Calculated properties

crystal & symmetry & case & theory & remark & result \\
\hline
BaSe3 & P-421m & Br on Se's site, site 4e at 0.19 0.69 0.48, in the growth that favours it most & r²SCAN+rVV10 with HSE06 band edges & - & formation energy at the VBM for charge state +1 0.23 eV; formation energy at the VBM for charge state 0 1.02 eV; formation energy at the VBM for charge state -1 2.20 eV \\
TiCa4N4 & P-1 & Al_{Ti} defect, in the growth limit that most favours this defect & r²SCAN with HSE06 band edges & - & formation energy at the VBM for charge state +3 0.98 eV; formation energy at the VBM for charge state +2 0.68 eV; formation energy at the VBM for charge state 0 1.13 eV; formation energy at the VBM for charge state -1 1.81 eV \\
hexagonal BN & - & Fe_{B} defect, in the growth limit that most favours this defect & r²SCAN+rVV10 with HSE06 band edges & - & formation energy at the VBM for charge state +2 3.07 eV; formation energy at the VBM for charge state +1 2.98 eV; formation energy at the VBM for charge state 0 4.22 eV; formation energy at the VBM for charge state -1 7.95 eV; formation energy at the VBM for charge state -2 12.88 eV \\
diamond cubic Si & Fd-3m & Ag on Si's site, in the growth that favours it most & r²SCAN with HSE06 band edges & - & formation energy at the VBM for charge state +1 2.26 eV; formation energy at the VBM for charge state 0 2.73 eV; formation energy at the VBM for charge state -1 3.54 eV; formation energy at the VBM for charge state -2 4.82 eV; formation energy at the VBM for charge state -3 6.81 eV \\
LaBa2SbO6 & R-3 & Mn_{Sb} defect, in the growth limit that most favours this defect & r²SCAN with HSE06 band edges & - & formation energy at the VBM for charge state -2 6.92 eV; formation energy at the VBM for charge state -3 11.51 eV \\
MgCa5Te6 & C2/m & I_{Te} defect, Wyckoff 4i, x = 0.26, y = 0, z = 0.74, growth conditions giving the defect its lowest formation energy & r²SCAN+rVV10 with HSE06 band edges & - & formation energy at the VBM for charge state +1 -1.32 eV; formation energy at the VBM for charge state 0 1.02 eV \\
PdN2O6 & P21/c & V_{Pd} defect, chemical potential limit: equilibrium with host decomposition phases & r²SCAN+rVV10 with HSE06 band edges & - & formation energy at the VBM for charge state 0 2.41 eV; formation energy at the VBM for charge state -2 4.68 eV \\
Cd4TeSe3 & R3m & Te vacancy, in the growth that favours it most & r²SCAN+rVV10 with HSE06 band edges & further charges may be stable & formation energy at the VBM for charge state +2 0.45 eV; formation energy at the VBM for charge state 0 0.74 eV \\
rock-salt BaS & Fm-3m & Eu_{Ba} defect, in the growth limit that most favours this defect & r²SCAN+rVV10 with HSE06 band edges & further charges may be stable & formation energy at the VBM for charge state +3 -0.14 eV; formation energy at the VBM for charge state +1 -1.11 eV; formation energy at the VBM for charge state 0 0.15 eV \\
CaSr4O5 & I4/m & Ca_{Sr} defect, in the growth limit that most favours this defect & r²SCAN with HSE06 band edges & - & formation energy at the VBM for charge state 0 0.15 eV \\
AuSeO3Cl & P-1 & F_{O} defect, Wyckoff 2i, x = 0.34, y = 0.65, z = 0.05, at equilibrium with the decomposition phases & r²SCAN+rVV10 with HSE06 band edges & further charges may be stable & formation energy at the VBM for charge state +1 -0.63 eV \\
MgBaAsF & P4/nmm & Nd_{Ba} defect, in the growth limit that most favours this defect & r²SCAN with HSE06 band edges & further charges may be stable & formation energy at the VBM for charge state +1 -0.85 eV; formation energy at the VBM for charge state 0 1.11 eV \\
gamma-TaON & - & Si_{N} defect, Wyckoff 4i, x = 0.05, y = 0, z = 0.86, growth conditions giving the defect its lowest formation energy & r²SCAN with HSE06 band edges & further charges may be stable & formation energy at the VBM for charge state +1 3.80 eV; formation energy at the VBM for charge state 0 6.87 eV; formation energy at the VBM for charge state -1 9.63 eV \\
monoclinic ScSr2SbO6 & - & F_{O} defect, crystallographic site 4e at (0.2, 0.01, 0.26), synthesis conditions most favoring the defect & r²SCAN with HSE06 band edges & - & formation energy at the VBM for charge state +1 -2.12 eV; formation energy at the VBM for charge state 0 2.39 eV; formation energy at the VBM for charge state -1 6.34 eV \\
α-Zn2BaAs2 & - & As_{i} defect, in the growth limit that most favours this defect & r²SCAN with HSE06 band edges & - & formation energy at the VBM for charge state +1 2.19 eV; formation energy at the VBM for charge state 0 2.67 eV; formation energy at the VBM for charge state -1 2.74 eV \\
TiScSbO6 & P-31c & V_{Sb} defect, in the growth limit that most favours this defect & r²SCAN with HSE06 band edges & - & formation energy at the VBM for charge state +3 3.42 eV; formation energy at the VBM for charge state +2 4.97 eV; formation energy at the VBM for charge state 0 6.63 eV; formation energy at the VBM for charge state -2 10.42 eV; formation energy at the VBM for charge state -3 12.41 eV; formation energy at the VBM for charge state -5 16.84 eV \\
SrRa2Se3 & P-3m1 & V_{Ra} defect, in the growth limit that most favours this defect & r²SCAN+rVV10 with HSE06 band edges & - & formation energy at the VBM for charge state -2 4.28 eV \\
PrNaO2 & I41/amd & C_{O} defect, in the growth limit that most favours this defect & r²SCAN with HSE06 band edges & further charges may be stable & formation energy at the VBM for charge state +4 -5.56 eV; formation energy at the VBM for charge state +3 -2.79 eV; formation energy at the VBM for charge state +2 -0.07 eV; formation energy at the VBM for charge state +1 2.06 eV; formation energy at the VBM for charge state -1 6.76 eV; formation energy at the VBM for charge state -2 10.65 eV \\
Y2Mo3O12 & Pba2 & interstitial O, in the growth that favours it most & r²SCAN with HSE06 band edges & - & formation energy at the VBM for charge state +2 0.43 eV; formation energy at the VBM for charge state +1 0.95 eV; formation energy at the VBM for charge state 0 2.48 eV; formation energy at the VBM for charge state -1 5.60 eV; formation energy at the VBM for charge state -2 8.45 eV \\
Li3BS3 & Pnma & Be_{B} defect, in the growth limit that most favours this defect & r²SCAN with HSE06 band edges & - & formation energy at the VBM for charge state +1 0.81 eV; formation energy at the VBM for charge state 0 1.18 eV; formation energy at the VBM for charge state -1 2.53 eV \\
α-AgI3O8 & - & H_{i} defect, chemical potential limit: equilibrium with host decomposition phases & r²SCAN with HSE06 band edges & - & formation energy at the VBM for charge state +1 -0.60 eV; formation energy at the VBM for charge state 0 2.02 eV; formation energy at the VBM for charge state -1 3.44 eV \\
AlYBa2Se5 & P-1 & La_{Ba} defect, Wyckoff 2i, x = 0.13, y = 0.48, z = 0.29, growth conditions giving the defect its lowest formation energy & r²SCAN+rVV10 with HSE06 band edges & - & formation energy at the VBM for charge state +1 -1.68 eV; formation energy at the VBM for charge state 0 0.81 eV \\
GaCdCuS3 & Cm & F_{S} defect, under growth conditions most conducive to the defect, on the 2a site at (0.51, 0, 0.23) & r²SCAN with HSE06 band edges & - & formation energy at the VBM for charge state +1 0.37 eV; formation energy at the VBM for charge state 0 1.77 eV; formation energy at the VBM for charge state -1 3.16 eV \\
La2Zr2O7 & Fd-3m & F on O's site, site 48f at 0.42 0.12 0.12, in the growth that favours it most & r²SCAN with HSE06 band edges & - & formation energy at the VBM for charge state +1 -4.14 eV \\
Sn7GeO16 & Immm & Cl_{O} defect, 8l Wyckoff site, x = 0, y = 0.19, z = 0.38, chemical potential limit most favouring the defect & r²SCAN with HSE06 band edges & further charges may be stable & formation energy at the VBM for charge state 0 2.57 eV \\
Zn2CdMgSe4 & I-42m & Li_{Mg} defect, in the growth limit that most favours this defect & r²SCAN+rVV10 with HSE06 band edges & further charges may be stable & formation energy at the VBM for charge state +1 1.01 eV; formation energy at the VBM for charge state 0 0.95 eV; formation energy at the VBM for charge state -1 1.35 eV \\
HoCuS2 & Pnma & P on S's site, site 4c at 0.46 0.25 0.75, in the growth that favours it most & r²SCAN with HSE06 band edges & - & formation energy at the VBM for charge state -1 2.33 eV \\
CdHgS2 & Pna21 & V_{Hg} defect, in the growth limit that most favours this defect & r²SCAN+rVV10 with HSE06 band edges & further charges may be stable & formation energy at the VBM for charge state +4 0.98 eV; formation energy at the VBM for charge state +3 0.95 eV; formation energy at the VBM for charge state +2 0.81 eV; formation energy at the VBM for charge state 0 2.05 eV; formation energy at the VBM for charge state -2 3.33 eV \\
Y2CaS4 & Pnma & Ca_{Y} defect, Wyckoff 4c, x = 0.39, y = 0.25, z = 0.92, in the chemical potential limit that most favors the defect & r²SCAN with HSE06 band edges & further charges may be stable & formation energy at the VBM for charge state +1 1.81 eV; formation energy at the VBM for charge state 0 1.34 eV; formation energy at the VBM for charge state -1 1.65 eV \\
BaTeO3 & P21/m & F_{O} defect, crystallographic site 2e at (0.85, 0.25, 0.89), synthesis conditions most favoring the defect & r²SCAN with HSE06 band edges & - & formation energy at the VBM for charge state +1 -1.42 eV; formation energy at the VBM for charge state -1 4.36 eV \\
TlLiS & P4/nmm & F_{S} defect, in the growth limit that most favours this defect & r²SCAN+rVV10 with HSE06 band edges & - & formation energy at the VBM for charge state +1 -0.55 eV; formation energy at the VBM for charge state 0 0.95 eV \\
Mg2NF & I41/amd & C on N's site, in the growth that favours it most & r²SCAN with HSE06 band edges & further charges may be stable & formation energy at the VBM for charge state +1 1.45 eV; formation energy at the VBM for charge state 0 2.35 eV; formation energy at the VBM for charge state -1 4.16 eV \\